Simulation summary

Calculations on NbSe2Br2 (P-1) with strained cells' stresses (r2SCAN+rVV10) yield a longitudinal elastic stiffness given to AMSET of 49 GPa.
Calculations on InSbSe (No. 6) with strained cells' stresses (r2SCAN+rVV10) yield a longitudinal elastic stiffness given to AMSET of 36 GPa.
Calculations on NaCuIn<sub>2</sub>Te<sub>4</sub> (No. 82) (temperature: 600, bands: hse06, carriers: holes, doping: 19) with strained cells' stresses (r2SCAN) yield a longitudinal elastic stiffness given to AMSET of 50 GPa.
With strained cells' stresses (r2SCAN+rVV10), we obtain for Pt<sub>4</sub>Ge<sub>3</sub>SiTe<sub>4</sub> (No. 146) (temperature: 300, bands: hse06, carriers: holes, doping: 19) a longitudinal elastic stiffness given to AMSET of 233 GPa.
Calculations on orthorhombic zinc germanium dinitride with strained cells' stresses (r2SCAN+rVV10) yield a longitudinal elastic stiffness given to AMSET of 327 GPa.
Calculations on AZTS (Ag<sub>2</sub>ZnSnS<sub>4</sub>) (No. 121) with strained cells' stresses (r2SCAN+rVV10) yield a longitudinal elastic stiffness given to AMSET of 88 GPa.
Calculations on Ag<sub>2</sub>MgGeSe<sub>4</sub> (No. 121) (temperature: 900, bands: hse06, carriers: holes, doping: 19) with strained cells' stresses (r2SCAN) yield a longitudinal elastic stiffness given to AMSET of 71 GPa.